r2SCAN+rVV10 run on Hf5Si3 (10-10) on top of NaCl (110) (remark: this method failed a lab check: work of separation) finished: W_sep = 0.872 J m-2